Task: estimate the derived from HSE06, and from the study of self-trapping (r2SCAN+rVV10, with the carrier's self-interaction removed), with any spin-orbit correction result for GaNbSi22O48 (P1).
Answer: calculated conduction band minimum relative to the small hole polaron level, with any spin-orbit correction to Eg 3.32 eV

Q: What does derived from HSE06, and from the study of self-trapping (r2SCAN+rVV10, with the carrier's self-interaction removed), with any spin-orbit correction give for Si20S39 (P1, no. 1)?
A: The calculated conduction band minimum relative to the small hole polaron level, with any spin-orbit correction to Eg is 1.72 eV.

Task: estimate the derived from HSE06, and from the study of self-trapping (r2SCAN, with the carrier's self-interaction removed), with any spin-orbit correction result for LiSc8(NH)(NH2)3F20 (P1, no. 1).
Answer: calculated conduction band minimum relative to the small hole polaron level, with any spin-orbit correction to Eg 1.87 eV

Q: What does derived from HSE06, and from the study of self-trapping (r2SCAN, with the carrier's self-interaction removed), with any spin-orbit correction give for wurtz-stannite Li2CdGeO4?
A: The calculated conduction band minimum relative to the small hole polaron level, with any spin-orbit correction to Eg is 2.03 eV.

Q: What does derived from HSE06, and from the study of self-trapping (r2SCAN+rVV10, with the carrier's self-interaction removed), with any spin-orbit correction give for Tl2SiS3 (P-1, no. 2)?
A: The calculated conduction band minimum relative to the small hole polaron level, with any spin-orbit correction to Eg is 1.78 eV.